Computed values

Q: What does r2SCAN meta-GGA give for Ti2PdAu in P4/mmm?
A: The formation energy is -0.49 eV/atom.

Task: estimate the r2SCAN meta-GGA result for AgNi8In3 in R3m.
Answer: formation energy 0.02 eV/atom

Task: estimate the OFR2 result for HfIn2Al in I-4m2.
Answer: formation energy -0.19 eV/atom

Q: What does r2SCAN meta-GGA give for V4AsPN2 in P-6m2, hexagonal?
A: The formation energy is -0.93 eV/atom.